{"compound": "Mg2ZrCu", "space_group": "No. 99", "method": "DFT-r2SCAN", "intraband plasma frequency [eV]": 5.17, "RMS Fermi velocity [×10⁵ m/s]": 6.29, "ρλ [×10⁻¹⁶ Ω m²]": 12.1, "minimum plasma frequency [eV]": 4.27, "largest intraband plasma frequency [eV]": 5.57, "ρ × λ (best axis) [×10⁻¹⁶ Ω m²]": 10.8}
{"compound": "NbPt12Zn3", "space_group": "P4/mmm", "method": "DFT-r2SCAN", "intraband plasma frequency [eV]": 4.08, "RMS Fermi velocity [×10⁵ m/s]": 3.65, "ρλ [×10⁻¹⁶ Ω m²]": 11.7, "minimum plasma frequency [eV]": 3.17, "largest intraband plasma frequency [eV]": 4.46, "ρ × λ (best axis) [×10⁻¹⁶ Ω m²]": 9.87}
{"compound": "CuAu8Sn2", "space_group": "Immm", "method": "DFT-r2SCAN", "intraband plasma frequency [eV]": 5.92, "RMS Fermi velocity [×10⁵ m/s]": 9.15, "ρλ [×10⁻¹⁶ Ω m²]": 13.7, "minimum plasma frequency [eV]": 4.87, "largest intraband plasma frequency [eV]": 6.74, "ρ × λ (best axis) [×10⁻¹⁶ Ω m²]": 11.0}
{"compound": "ThNi2Si2", "space_group": "I4/mmm", "method": "DFT-r2SCAN", "intraband plasma frequency [eV]": 4.80, "RMS Fermi velocity [×10⁵ m/s]": 5.29, "ρλ [×10⁻¹⁶ Ω m²]": 11.6, "minimum plasma frequency [eV]": 4.27, "largest intraband plasma frequency [eV]": 5.72, "ρ × λ (best axis) [×10⁻¹⁶ Ω m²]": 8.79}
{"compound": "La2CuSe", "space_group": "No. 63", "method": "r²SCAN+rVV10", "intraband plasma frequency [eV]": 2.83, "RMS Fermi velocity [×10⁵ m/s]": 3.12, "ρλ [×10⁻¹⁶ Ω m²]": 20.5, "minimum plasma frequency [eV]": 1.93, "largest intraband plasma frequency [eV]": 3.32, "ρ × λ (best axis) [×10⁻¹⁶ Ω m²]": 15.1}
{"compound": "MgAu2", "space_group": "No. 63", "method": "DFT-r2SCAN", "intraband plasma frequency [eV]": 7.70, "RMS Fermi velocity [×10⁵ m/s]": 11.9, "ρλ [×10⁻¹⁶ Ω m²]": 10.1, "minimum plasma frequency [eV]": 7.55, "largest intraband plasma frequency [eV]": 7.97, "ρ × λ (best axis) [×10⁻¹⁶ Ω m²]": 9.52}
{"compound": "Ca5Al2Sn5", "space_group": "No. 12", "method": "DFT-r2SCAN", "intraband plasma frequency [eV]": 2.09, "RMS Fermi velocity [×10⁵ m/s]": 5.09, "ρλ [×10⁻¹⁶ Ω m²]": 62.6, "minimum plasma frequency [eV]": 1.41, "largest intraband plasma frequency [eV]": 2.59, "ρ × λ (best axis) [×10⁻¹⁶ Ω m²]": 43.8}
{"compound": "LaY2Te4", "space_group": "No. 63", "method": "r²SCAN+rVV10", "intraband plasma frequency [eV]": 2.09, "RMS Fermi velocity [×10⁵ m/s]": 3.78, "ρλ [×10⁻¹⁶ Ω m²]": 47.3, "minimum plasma frequency [eV]": 1.49, "largest intraband plasma frequency [eV]": 2.82, "ρ × λ (best axis) [×10⁻¹⁶ Ω m²]": 28.0}
{"compound": "La2YIr9", "space_group": "No. 166", "method": "DFT-r2SCAN", "intraband plasma frequency [eV]": 2.96, "RMS Fermi velocity [×10⁵ m/s]": 2.81, "ρλ [×10⁻¹⁶ Ω m²]": 17.0, "minimum plasma frequency [eV]": 2.88, "largest intraband plasma frequency [eV]": 3.12, "ρ × λ (best axis) [×10⁻¹⁶ Ω m²]": 16.5}
{"compound": "BaInBi3", "space_group": "Pmn21", "method": "r²SCAN+rVV10", "intraband plasma frequency [eV]": 3.24, "RMS Fermi velocity [×10⁵ m/s]": 5.56, "ρλ [×10⁻¹⁶ Ω m²]": 27.6, "minimum plasma frequency [eV]": 2.78, "largest intraband plasma frequency [eV]": 3.46, "ρ × λ (best axis) [×10⁻¹⁶ Ω m²]": 23.5}
{"compound": "Mg5Zn4", "space_group": "No. 12", "method": "DFT-r2SCAN", "intraband plasma frequency [eV]": 6.53, "RMS Fermi velocity [×10⁵ m/s]": 9.75, "ρλ [×10⁻¹⁶ Ω m²]": 11.9, "minimum plasma frequency [eV]": 5.43, "largest intraband plasma frequency [eV]": 7.14, "ρ × λ (best axis) [×10⁻¹⁶ Ω m²]": 10.5}
{"compound": "Ti4Nb2Mo", "space_group": "No. 2", "method": "DFT-r2SCAN", "intraband plasma frequency [eV]": 3.78, "RMS Fermi velocity [×10⁵ m/s]": 2.85, "ρλ [×10⁻¹⁶ Ω m²]": 10.7, "minimum plasma frequency [eV]": 3.19, "largest intraband plasma frequency [eV]": 4.17, "ρ × λ (best axis) [×10⁻¹⁶ Ω m²]": 8.69}
{"compound": "Ca2RhPt3Sb4", "space_group": "P-4m2", "method": "DFT-r2SCAN", "intraband plasma frequency [eV]": 3.91, "RMS Fermi velocity [×10⁵ m/s]": 4.72, "ρλ [×10⁻¹⁶ Ω m²]": 16.9, "minimum plasma frequency [eV]": 3.07, "largest intraband plasma frequency [eV]": 4.27, "ρ × λ (best axis) [×10⁻¹⁶ Ω m²]": 13.6}
{"compound": "MgPtAgIn", "space_group": "No. 216", "method": "DFT-r2SCAN", "intraband plasma frequency [eV]": 7.92, "RMS Fermi velocity [×10⁵ m/s]": 12.3, "ρλ [×10⁻¹⁶ Ω m²]": 9.66}
{"compound": "BaLaPd2Sb2", "space_group": "No. 164", "method": "r²SCAN+rVV10", "intraband plasma frequency [eV]": 3.24, "RMS Fermi velocity [×10⁵ m/s]": 6.34, "ρλ [×10⁻¹⁶ Ω m²]": 30.8, "minimum plasma frequency [eV]": 0.49, "largest intraband plasma frequency [eV]": 3.95, "ρ × λ (best axis) [×10⁻¹⁶ Ω m²]": 20.7}
{"compound": "Sc5Bi2As2", "space_group": "Cmce", "method": "DFT-r2SCAN", "intraband plasma frequency [eV]": 1.57, "RMS Fermi velocity [×10⁵ m/s]": 1.90, "ρλ [×10⁻¹⁶ Ω m²]": 40.4, "minimum plasma frequency [eV]": 1.42, "largest intraband plasma frequency [eV]": 1.67, "ρ × λ (best axis) [×10⁻¹⁶ Ω m²]": 37.3}